1. MgNiGa intermetallic (P6̄2m): r²SCAN-L cell volume V 130.1 Å³, number of atoms in the cell 9
2. heazlewoodite (Ni₃S₂): GGA-PBEsol unit cell volume (hexagonal axes) 192.6 Å³, number of formula units Z 3
3. ordered Ge₀.₁₂₅Si₀.₈₇₅ (I4̄2m): r2SCAN meta-GGA unit cell volume (16 atoms) 326.4 Å³
4. ScGa₄AlN₆ (scandium gallium aluminum nitride) (P3m1): r²SCAN+rVV10+SOC unit-cell volume (12 atoms) 139.6 Å³
5. CsO (cesium oxide) (Immm): MACE-MPA-0 (machine-learned potential) unit cell volume 227.2 Å³, number of atoms in the cell 8
6. In₅GaP₅As (Pmm2): r2SCAN meta-GGA unit cell volume 302.6 Å³, number of atoms in the cell 12
7. MnPd₂Ge (manganese palladium germanide) (Cmcm): GGA-PBEsol unit cell volume 236.4 Å³, number of atoms in the cell 16, volume per atom 14.78 Å³
8. ellisite (Tl₃AsS₃) (R3m): r2SCAN meta-GGA volume of the conventional unit cell (hexagonal axes) 580.2 Å³, number of formula units Z 3, volume per atom 27.63 Å³
9. LiZr₂RuS₆ (lithium zirconium ruthenium sulfide) (R3̄): r²SCAN+rVV10 cell volume V (hexagonal axes) 592.8 Å³, number of atoms in the cell 30
10. Al₅Si (aluminum silicide) (Cmmm): PET-MAD-S 1.6 (machine-learned potential) unit cell volume (Z = 2) 186.6 Å³
11. TiMoCo₆ intermetallic (P6̄m2): MACE-MPA-0 (machine-learned potential) volume of the unit cell 93.16 Å³, number of atoms in the cell 8
12. IrRhPt10 (I4/mmm): r2SCAN meta-GGA cell volume (Z = 2) 361.5 Å³
13. Ga3AlP3Sb (Amm2): GGA-PBE unit cell volume 369.2 Å³, number of formula units Z 2
14. Hg₂SiTe₄ (I4̄2m): PET-MAD-S 1.6 (machine-learned potential) unit cell volume (Z = 2) 487.0 Å³
15. SnSSe (P63mc): r²SCAN+rVV10 unit cell volume 148.7 Å³, number of formula units Z 2
16. TiIr₅P (titanium iridium phosphide) (P4/mmm): HISS volume of the conventional unit cell 97.83 Å³, number of formula units Z 1
17. Ga₂AlB₂N₅ (Cm): MACE-MPA-0 (machine-learned potential) volume of the conventional unit cell 177.5 Å³, number of formula units Z 2
18. CaAlPO (P4/nmm): r2SCAN meta-GGA unit-cell volume 166.5 Å³, number of formula units Z 2
19. B1 InN: GGA-PBEsol unit cell volume 99.96 Å³, number of atoms in the cell 8, volume per atom 12.49 Å³
20. TlPbBr₃ (thallium lead bromide) (R3̄c): HSE06 hybrid DFT unit-cell volume (hexagonal axes, 30 atoms) 1169 Å³
21. CdGaAlSe₂TeS (P1): GGA-PBEsol volume of the conventional unit cell (Z = 3) 547.6 Å³
22. Co₂O (cobalt oxide) (Pnnm): r2SCAN meta-GGA volume of the conventional unit cell 61.55 Å³, number of formula units Z 2
23. Fe₃GaC (iron gallium carbide) (Pm3̄m): GGA-PBE cell volume V 53.16 Å³, number of formula units Z 1
24. TiCl2 (P42/mnm): r²SCAN+U+rVV10 unit cell volume (Z = 2) 136.8 Å³
25. Sr2LuAgF8 (I4/mmm): WC conventional cell volume (Z = 2) 355.4 Å³
26. Hf₂MoN₃ (hafnium molybdenum nitride) (Immm): SG4 unit cell volume 130.2 Å³, number of formula units Z 2
27. In₃GaTe₄ (indium gallium telluride) (P3m1): MACE-MPA-0+D3(BJ) (machine-learned potential) volume of the conventional unit cell 270.2 Å³, number of formula units Z 1
28. SrV₂O₄ (strontium vanadium oxide) (P2₁/c): r²SCAN+U volume of the conventional unit cell 316.4 Å³, number of atoms in the cell 28
29. Nb6Mo2CN (Fm-3m): r2SCAN meta-GGA volume of the unit cell (Z = 4) 623.2 Å³, volume per atom 15.58 Å³
30. Hf₂TiO₅ (hafnium titanium oxide) (P1̄): r²SCAN+U unit cell volume 191.4 Å³, number of formula units Z 2
31. ottemannite Sn₂S₃ (Pnma): PET-OMat (a learned potential that was trained on PBE), at its own relaxed structure and not DFT's unit cell volume (Z = 4) 508.6 Å³, volume per atom 25.43 Å³
32. TaPt₃ intermetallic (Pm3̄m): r2SCAN meta-GGA cell volume V 62.80 Å³, number of atoms in the cell 4